compound, space group, theory, magnetic moment [μB per atom]
Pd8Mn, I4/mmm, LDA, 0.53
MnBa2S4, Pnma, r2SCAN+rVV10, 0.43